According to r2SCAN meta-GGA, Ti5Fe4Ga in P4/mmm has a V_zz at the Ga nucleus of -2.91 ×10²¹ V/m², an EFG asymmetry (Ga) of 0.00, an abs(C_Q) for Ga of 12.0 MHz and a highest NQR transition frequency for Ga of 6.02 MHz.

According to r2SCAN meta-GGA, YbSn in P4/mmm has a ⟨q_Bader⟩(Yb) of 1.24 e and a ⟨q_Bader⟩(Sn) of -1.24 e.

At the r2SCAN+rVV10 level, CaSe4Y2 in Pnma shows a hole effective mass along c of 0.29 mₑ, a hole effective mass along the a axis of 1.2 mₑ and a b-axis hole effective mass of 2.3 mₑ.

At the r2SCAN+rVV10 level, Pd (001) deposited on BaO-terminated BaSnO3 (001) shows an interfacial spacing d of 2.40 Å.

At the r2SCAN+rVV10 level, rhombohedral CaCN2 (01-12)/low-pressure Mg3BN3 (10-10) shows a work of separation per unit area of 1.35 J/m², a shortest interatomic distance across the interface of 2.09 Å and an interface dipole potential of 0.181 eV.

At the HSE06 hybrid DFT level, the complex formed by an Y substitutional on Ge and the H interstitial in α-quartz GeO2 in P3121 shows a donor level (+1/0) above E_v of 1.26 eV and a donor level (+1/0) below E_c of 4.21 eV.

At the r2SCAN+rVV10 level, a-In35.3Ge3.9O60.8 (remark: a learned potential made the glass) shows a material density of 6.657 g/cm³, a Young's modulus of 102.828 GPa, an average cation CN of 5.517, an average bond length d_avg of 2.130 Å and an energy of formation from the elements of -1.779 eV per atom.

According to r2SCAN meta-GGA, In3GaP4 in P-43m has a per-atom electron population of the occupied P(3p) states of 3.8 and a VBM-referenced center of mass of the occupied P 3p partial DOS of -2.63 eV.

At the r2SCAN with HSE06 band edges level, a Pb vacancy defect in beta-O3PbTe (defect formation energy minimized over growth conditions) (remark: further charges may be stable) shows a formation energy E_f of the defect with charge +3 for a Fermi level at the top of the valence band of 0.87 eV, a formation energy E_f of the defect with charge +2 for a Fermi level at the top of the valence band of 1.11 eV, a formation energy E_f of the defect with charge +1 for a Fermi level at the top of the valence band of 2.82 eV, a formation energy E_f of the defect with charge 0 for a Fermi level at the top of the valence band of 3.41 eV and a formation energy E_f of the defect with charge -2 for a Fermi level at the top of the valence band of 5.48 eV.

According to r2SCAN meta-GGA, B11 CuTi (temperature: 300 K) has a cubic anharmonic force as a percentage of the harmonic force at classical thermal displacements of 14, a percentage share of four-phonon interactions in the scattering of heat-conducting phonons of 10 and a percentage contribution of tunneling to thermal conductivity of 1.

At the r2SCAN meta-GGA level, Bi6CaPt5 in R32 (remark: doubtful: the cell and its end members may not have kept one structure) shows a CaBi–PtBi mixing energy (P63/mmc endmembers as reference) of 16.06 meV atom⁻¹.

According to r2SCAN meta-GGA, MoTa on top of HfSiO4 (remark: a learned potential made the glass) has a Φ_m of the separated electrode of 3.881 eV and a W_sep (unrelaxed) of 2.138 J/m².

At the r2SCAN meta-GGA level, Al4PdSi3Sr2 in P-4m2 shows an average volume per atom of 20.1 Å³ per atom.

According to r2SCAN with spin–orbit coupling, holes in K2SO3 in P-3m1 (remark: The holes are so heavy that they may hop rather than move in bands, which the calculation assumes) has a 300 K Seebeck coefficient when doped to 1e+18 carriers per cubic centimeter of 745 μV K⁻¹, a 300 K Seebeck coefficient when doped to 1e+19 carriers per cubic centimeter of 546 μV K⁻¹, a 300 K Seebeck coefficient when doped to 1e+20 carriers per cubic centimeter of 349 μV K⁻¹ and a 300 K Seebeck coefficient when doped to 1e+21 carriers per cubic centimeter of 160 μV K⁻¹.

According to r2SCAN meta-GGA, AlMn2Sc in P4mm has an ε′(633 nm) of -2.1 and an absorptive part ε_2 of the complex permittivity for 633 nm light of 25.

According to HSE06 hybrid DFT, Ga in Cmcm (under an applied pressure of 9 GPa) has a lowest q = 0 optical phonon frequency ν_opt (minus sign if imaginary) of 61.10 cm⁻¹.

At the r2SCAN meta-GGA level, LaSc3Se6 in P21/m shows an elastic constant C46 of -3.3 GPa.

According to r2SCAN meta-GGA, BCNiY in P4/nmm has a λ of 0.19, a partial λ of the lowest three phonon branches relative to λ_tot of 16 %, a T_c of 0.00 K, a T_c^aniso of 0.00 K, an electronic specific heat coefficient γ including electron-phonon enhancement of 1.8 mJ/(K² mol of formula units) and a total density of states at E_F (spin up + spin down) of 0.16 per eV per atom. Experimentally, it has a superconducting temperature of 0.7 K.

According to r2SCAN+rVV10, C14H13N5O5S in P-1 has a m_e* at 5° from b of 19 mₑ and an electron effective mass at 16° from the normal to the bc plane of 44 mₑ.

According to GGA-PBEsol, Cu2ZnPbS4 in Ama2 has an average volume per atom of 20.2 Å³ per atom.

At the r2SCAN meta-GGA level, Ag2SSeSr2Te4Y2 in Amm2 shows a calculated energy gap of 1.27 eV.

According to HSE06 hybrid DFT, Ba2RhRuSi2 in P-4m2 (remark: doubtful: it relaxed to a cell whose proportions differ from the given one's by over 8%) has a calculated energy gap of 0.00 eV.

According to HSE12s, a (10-10)-oriented AlRuZr surface in P-62m (21.0 Å slab) has an electron work function of 3.88 eV.

At the rVV10 level, Cr2SiO4 in Fddd (remark: in its own antiferromagnetic order) shows a magnetization M of 0.00 μB per atom.

At the HSE06 with spin–orbit coupling level, electrons in monoclinic GaTe in C2/m shows a 600 K Seebeck coefficient when doped to 1e+18 carriers per cubic centimeter of -582 μV K⁻¹, a 600 K Seebeck coefficient when doped to 1e+19 carriers per cubic centimeter of -386 μV K⁻¹, a 600 K Seebeck coefficient when doped to 1e+20 carriers per cubic centimeter of -204 μV K⁻¹ and a 600 K Seebeck coefficient when doped to 1e+21 carriers per cubic centimeter of -86 μV K⁻¹.

According to HSE06 hybrid DFT, a (11-20)-oriented AlAs2In2N surface in P3m1 (7.9 Å slab) has a surface ionization energy of 5.46 eV.

According to r2SCAN+rVV10 with HSE06 band edges, cubic PtP2 (110) on top of cubic BP (110) has a valence band offset (film relative to the substrate) of -0.15 eV and a conduction band offset (film relative to the substrate) of -0.35 eV.

According to r2SCAN+D3(BJ)-ATM, Fr2LuInI6 in Fm-3m has a calculated smallest valence-to-conduction band gap at the same k-point of 2.732 eV.

At the r2SCAN+U level, Mn3O6Re in P1 shows a ħω_p of 0.24 eV, a Fermi velocity v_F (rms) of 0.84 ×10⁵ m/s, a ρ_0λ product of 735 ×10⁻¹⁶ Ω m², a minimum plasma frequency of 0.19 eV, a maximum Drude plasma frequency of 0.29 eV and a ρ × λ (best axis) of 540 ×10⁻¹⁶ Ω m².

According to r2SCAN+rVV10, a-SiC0.442N0.481 (mass density 2.590 g cm⁻³) (remark: a learned potential made the glass) has a system pressure of -9.3 GPa.

According to GGA-PBEsol, Nb8Ru in I4/mmm ([100] axis strained uniaxially by +0.5%) has a calculated energy gap of 0.00 eV.

At the r2SCAN meta-GGA level, Al2Ca6Sn in Immm shows a shortest Al–Al bond length of 2.59 Å, a minimum calcium–aluminum bond distance d_min of 3.15 Å and a minimum calcium–tin bond distance d_min of 3.33 Å.